BiCl4Li (P21/c) by r2SCAN meta-GGA => magnetic moment 0.00 μB per formula unit
Be7B (Fm-3m) by DFT (PBEsol) => total spin moment 0.00 μB/formula unit
Mn2Nb2O9Pb (Cmc21) by PBE+U (remark: another spin order may be lower) => magnetic moment 7.99 μB per formula unit
Li2Zn3Ga (P63/mmc) by r2SCAN meta-GGA => total spin moment 0.00 μB/formula unit
Ca2NbO6Ru (C2/m) by DFT (PBEsol) (remark: another spin order may be lower) => magnetic moment 1.0 μB/formula unit
CuFr2I6Mo (Fm-3m) by r2SCAN+rVV10 (remark: not the ground state) => total spin moment per formula unit 3.0 μB
K9Te (P4/nmm) by r2SCAN meta-GGA => magnetic moment 0.00 μB per formula unit
Mg2Si2AsP3 (C2) by r2SCAN meta-GGA => magnetic moment 0.00 μB per formula unit
Ba2IrC2 (Pnma) by DFT (PBE) => magnetic moment per formula unit 0.00 μB
AlCu2FeS4 (I-4) by HSE06 hybrid DFT (remark: another spin order may be lower) => total magnetic moment 5.00 μB/formula unit
Fe5Pt4Pd (P4/mmm) by HSE06 hybrid DFT (remark: another spin order may be lower) => magnetic moment per formula unit 18.36 μB
At6Li3Lu (C2) by r2SCAN+rVV10 => net moment per formula unit 0.00 μB
BN3Zn3 (R3c) by r2SCAN meta-GGA => net moment per formula unit 0.00 μB
CoRh2Pd2 (I4/mmm) by optPBE-vdW (remark: another spin order may be lower) => magnetic moment 3.12 μB/formula unit
InO4Os (P21/c) by DFT (PBEsol) => net moment per formula unit 0.40 μB
B8Ta3V (Fmmm) by r2SCAN meta-GGA => net moment 0.93 μB/formula unit
Mg2Mn2Ti (I4/mmm) by WC (remark: doubtful; another spin order may be lower) => net moment per formula unit 4.81 μB
CaCeLaZn (I4/mmm) by HSE06 hybrid DFT (remark: doubtful: it relaxed to a cell whose proportions differ from the given one's by over 8%; another spin order may be lower) => net magnetic moment 1.10 μB/formula unit
Mg2CdO3 (I4/mmm) by r2SCAN+rVV10 => net magnetic moment per f.u. 0.00 Bohr magnetons
Al20LaV2 (Fd-3m) by BEEF-vdW => magnetic moment 0.00 μB per formula unit
FeSc3 (Cmcm) by r2SCAN meta-GGA => total spin moment 0.00 μB per formula unit
LaO(OH) (P213) by r2SCAN meta-GGA => total spin moment 0.00 μB per formula unit
TiVSn2S8 (P2/m) by TM (remark: another spin order may be lower) => net magnetic moment 0.97 μB per formula unit
BCo6PbSn (F-43m) by AM05 (remark: another spin order may be lower) => total spin moment 1.93 μB per formula unit
Cl3RbSn (P21/m) by r2SCAN+rVV10 => net moment 0.00 μB/formula unit
SeTeTh (P-62m) by r2SCAN+rVV10 => total spin moment per formula unit 0.00 μB
Al6HfZr (P4/mmm) by DFT (PBEsol) => total magnetic moment 0.00 μB/formula unit
AlGeMn6Ti4 (P-3m1) by r2SCAN meta-GGA (remark: the magnetic order is undecided) => net moment per formula unit 0.00 μB
NiPd3Sr2 (R-3m) by r2SCAN meta-GGA => magnetic moment 0.00 μB per formula unit
VZn3 (Cmcm) by TM (remark: another spin order may be lower) => net moment per formula unit 0.89 μB
Hg2In3 (I4/mmm) by r2SCAN meta-GGA => magnetic moment 0.00 μB/formula unit
Cu6Ni2Ru (Immm) by r2SCAN meta-GGA (remark: another spin order may be lower) => total spin moment 2.52 μB per formula unit